Q: What does DFT-HSE06 give for SrMgPt₂Al (I-4m2) (lattice fixed to that of CaMgPt₂Al)?
A: The lowest ω_opt(Γ) (< 0 if imaginary) is 100.6 1/cm.

Task: estimate the r2SCAN+D3(BJ) result for SiO2 (I-42d) (+1% uniaxial strain along [110]).
Answer: lowest ω_opt(Γ) (< 0 if imaginary) 148.8 1/cm, mean electronic dielectric constant ε∞ 2.172 and direction-averaged n(0) 1.474
As measured, unstrained SiO2 (amorphous) has an electronic permittivity of 2.098 (extrapolated from visible refractive index, refractive index dispersion). As measured, unstrained SiO2 (quartz, P3121) has a refractive index of 1.54 (rounded).

Task: estimate the DFT-PBEsol result for Ba₂ScAgO₄ (P4/mmm).
Answer: lowest ω_opt(Γ) (< 0 if imaginary) 76.48 1/cm, mean electronic dielectric constant ε∞ 4.915, direction-averaged n(0) 2.217 and extraordinary minus ordinary refractive index 0.091

Task: estimate the DFT-PBEsol result for ScTiP (P4/nmm).
Answer: lowest ω_opt(Γ) (< 0 if imaginary) 187.9 1/cm

Task: estimate the DFT-PBEsol result for Mg₂HfO₄ (C2/m).
Answer: lowest ω_opt(Γ) (< 0 if imaginary) 135.2 1/cm, mean electronic dielectric constant ε∞ 3.449 and direction-averaged n(0) 1.857

Q: What does DFT-PBEsol give for BeCN₂ (I-4m2) (-2% uniaxial deformation along [001])?
A: The lowest ω_opt(Γ) (< 0 if imaginary) is 363.1 1/cm.

Task: estimate the MACE-MPA-0 (machine-learned potential) result for ZrCo₃B (Pm-3m).
Answer: lowest ω_opt(Γ) (< 0 if imaginary) 116.4 1/cm

Task: estimate the MACE-MPA-0 (machine-learned potential) result for Zn₅S₄Te (P3m1).
Answer: lowest ω_opt(Γ) (< 0 if imaginary) 21.29 1/cm